Task: estimate the DFT (r2SCAN) result for yttrium titanium nitride (YTi2N3) [I4/mmm].
Answer: unit cell volume (Z = 2) 135.4 Å³